First-principles data

r2SCAN predicts that orthorhombic Mg₅CuAg₆ (space group Immm, no. 71) has an ε_1 at 633 nm of -11 and an ε_2 at 633 nm of 8.4.
r2SCAN predicts that ErCuAs2 (space group P4/nmm) has an ε_1 at 633 nm of 2.5 and an ε_2 at 633 nm of 13.
r2SCAN predicts that PdCu4Ag (space group F-43m) has an ε_1 at 633 nm of -7.1 and an ε_2 at 633 nm of 22.
r2SCAN predicts that cubic ScPdZn₄ (space group F4̄3m, no. 216) has an ε_1 at 633 nm of -12 and an ε_2 at 633 nm of 32.